{"formula": "Sr3Mn2TaO9", "sg": "P-3m1", "xc": "r2SCAN+U", "ab-plane hole mass [m_0]": 0.49, "mh* along c [m_0]": 0.40}
{"formula": "monoclinic Mo2NbTa6", "sg": "C2/m", "xc": "r²SCAN", "average net Bader charge per Ta atom [e]": 0.15, "average net Bader charge per Nb atom [e]": 0.41, "average net Bader charge per Mo atom [e]": -0.64}
{"formula": "monoclinic Mg2Te3", "sg": "C2/c", "case": "absolute temperature 300 K", "xc": "r2SCAN+rVV10", "median heat-carrier speed in the most thermally conductive direction [km/s]": 1.6, "median lifetime of the phonons responsible for heat conduction along the easiest heat-flow direction [ps]": 9.9}
{"formula": "hexagonal PbAgPr", "sg": "P63mc", "case": "electrons", "xc": "HSE06", "maximum power factor per unit relaxation time (PF/τ) at 300 K [×10¹⁰ W/(m K² s)]": 3.0, "maximum power factor per unit relaxation time (PF/τ) at 600 K [×10¹⁰ W/(m K² s)]": 9.4, "maximum power factor per unit relaxation time (PF/τ) at 900 K [×10¹⁰ W/(m K² s)]": 15}
{"formula": "GdAg3Te3", "sg": "R-3", "xc": "r2SCAN+rVV10", "ρ [g/cm^3]": 7.52, "E_compound − E_competing phases [meV per atom]": 1, "cohesive energy of the solid [eV per atom]": 3.68}
{"formula": "CeCu2Al3", "sg": "P6/mmm", "xc": "r²SCAN", "Ce 5d projected DOS at the Fermi level (states/eV per Ce atom)": 0.62, "Ce 4f projected DOS at the Fermi level (states/eV per Ce atom)": 0.68, "Cu 3d projected DOS at the Fermi level (states/eV per Cu atom)": 0.076, "Al 3p projected DOS at the Fermi level (states/eV per Al atom)": 0.21}
{"formula": "orthorhombic NbIBrCl2", "sg": "Immm", "xc": "r2SCAN+rVV10", "energy offset between the first and second valence bands [eV]": 0.60}
{"formula": "monoclinic MoHfTi2C4", "sg": "C2/m", "xc": "r²SCAN", "calculated E_gap [eV]": 0.0}
{"formula": "Cu2MnSiSe4", "sg": "I-42m", "xc": "r²SCAN", "modulus of elasticity in shear [GPa]": 25.5, "Young's modulus [GPa]": 67.9, "Poisson coefficient": 0.33, "ρ [g/cm^3]": 5.04, "bulk modulus B [GPa]": 68.0, "universal anisotropy index A^U": 0.79}
{"formula": "orthorhombic CuHf2Si3", "sg": "Amm2", "xc": "r²SCAN", "ΔEf [eV per atom]": -0.4}
{"formula": "KAgB2Cl8", "sg": "R-3", "xc": "r²SCAN", "formation energy relative to the convex hull [meV per atom]": 17, "cohesive energy of the solid [eV per atom]": 3.44, "ρ [g/cm^3]": 2.69}
{"formula": "TiAs2-type HfSb2", "xc": "r²SCAN", "first-neighbor distance r(Sb–Sb) [angstrom]": 2.92, "closest Hf–Sb contact distance [angstrom]": 2.95}
{"formula": "rock-salt HoSe", "sg": "Fm-3m", "xc": "r²SCAN", "Ho RMS displacement per axis at 298 K [angstrom]": 0.099, "Se RMS displacement per axis at 298 K [angstrom]": 0.085}
{"formula": "orthorhombic CoPt4Mo3", "sg": "Cmm2", "case": "with the lattice vectors of Mo3Ru4Co", "xc": "PBEsol", "θD from the mean sound velocity [K]": 393.1}
{"formula": "orthorhombic PtPdCo", "sg": "Cmcm", "xc": "r²SCAN", "Co 3d projected DOS at the Fermi level (states/eV per Co atom)": 0.87, "Pd 4d projected DOS at the Fermi level (states/eV per Pd atom)": 0.50, "Pt 5d projected DOS at the Fermi level (states/eV per Pt atom)": 0.39}
{"formula": "tetragonal AlZnTi2", "sg": "I4/mmm", "xc": "MACE-MPA-0 (machine-learned potential)", "mean atomic volume [Å³ per atom]": 16}
{"formula": "rhombohedral AlGa4N2As3", "sg": "R3m", "case": "-1% (0001) biaxial strain", "xc": "PBEsol", "mean atomic volume [Å³ per atom]": 17}
{"formula": "Cs3Ag2PbF9", "sg": "P-3m1", "xc": "r²SCAN", "average net Bader charge per Cs atom [e]": 0.92, "average net Bader charge per Ag atom [e]": 1.10, "average net Bader charge per Pb atom [e]": 1.81, "average net Bader charge per F atom [e]": -0.75}
{"formula": "rhombohedral Yb6TeO12", "sg": "R-3", "xc": "r²SCAN", "5p orbital population per Te atom (occupied states)": 1.3, "band center ε_5p − E_VBM of occupied Te states [eV]": -6.11, "2p orbital population per O atom (occupied states)": 4.9, "band center ε_2p − E_VBM of occupied O states [eV]": -2.77}
{"formula": "monoclinic CdTl2Cs2F6", "sg": "C2/m", "xc": "r²SCAN", "mh* at 12° from [10−1] [m_0]": 2.9, "mh* along b [m_0]": 3.8, "mh* at 19° from [101] [m_0]": 13}
{"formula": "FeRhPd", "sg": "P4/nmm", "xc": "MACE-MPA-0 (machine-learned potential)", "ΔEf [eV per atom]": -0.1}
{"formula": "P63/mmc NiSb (10-11) covered by Fd-3m Ti2C (100)", "xc": "r2SCAN+rVV10", "work per unit area to separate the interface into two free surfaces [J/m²]": 3.04, "shortest distance across the interface [angstrom]": 1.88, "work function of Ti2C minus that of NiSb [eV]": -0.56}
{"formula": "tetragonal GaNb2", "sg": "I4/mcm", "xc": "r²SCAN", "bulk modulus K [GPa]": 179}
{"formula": "rhombohedral LuNb3P6O24", "sg": "R3", "xc": "r²SCAN", "electron effective mass in the ab plane [m_0]": 6.6, "me* along c [m_0]": 7.9}
{"formula": "tetragonal Ir4Sc2Mg2B", "sg": "I4/mmm", "case": "Cd incorporated on the Mg sublattice, sublattice concentration 1/8", "xc": "r2SCAN+D3(BJ)", "energy of substitution [eV]": 0.9}
{"formula": "tetragonal AlAg2BSe4", "sg": "I-4", "case": "B-site vacancy, Δμ at the growth limit of lowest defect ΔHf", "xc": "r2SCAN with HSE06 band edges", "remark": "further charges may be stable", "formation energy at the VBM for charge state +3 [eV]": 2.23, "formation energy at the VBM for charge state +2 [eV]": 2.49, "formation energy at the VBM for charge state +1 [eV]": 2.21, "formation energy at the VBM for charge state -1 [eV]": 2.60, "formation energy at the VBM for charge state -3 [eV]": 4.96}
{"formula": "monoclinic MnMo3B4 (012)", "sg": "Pm", "xc": "RPBE", "RPBE adsorption energy of H [eV]": -0.486, "RPBE Ead(CO) [eV]": -1.32, "RPBE ΔΔE_ads (H − CO) [eV]": 0.84}
{"formula": "tetragonal Cu2La2SrO6", "sg": "I4/mmm", "xc": "r2SCAN+U", "⟨V_Bader⟩(Sr) [Å3]": 15.4, "⟨V_Bader⟩(La) [Å3]": 18.2, "⟨V_Bader⟩(Cu) [Å3]": 10.0, "⟨V_Bader⟩(O) [Å3]": 12.6}
{"formula": "rhombohedral WSc6O12", "sg": "R-3", "xc": "r²SCAN", "heat capacity per unit mass at 300 K [J/(g K)]": 0.560}
{"formula": "orthorhombic ZnRhMg2", "sg": "Cmcm", "xc": "r²SCAN", "ΔEf [eV per atom]": -0.4}
{"formula": "tetragonal Ti2Pb3O7", "sg": "I4/mmm", "case": "electrons", "xc": "r2SCAN+SOC", "maximum power factor per unit relaxation time (PF/τ) at 300 K [×10¹⁰ W/(m K² s)]": 11, "maximum power factor per unit relaxation time (PF/τ) at 600 K [×10¹⁰ W/(m K² s)]": 21, "maximum power factor per unit relaxation time (PF/τ) at 900 K [×10¹⁰ W/(m K² s)]": 32}
{"formula": "α-TeO2", "xc": "DD-r2SCANH", "calculated E_gap [eV]": 4.7, "measured": "optical gap = 3.75 eV (α)"}